According to HSE06, ordered In0.25Ga0.25Al0.5Sb (P3m1) has a theoretical direct band gap of 0.593 eV.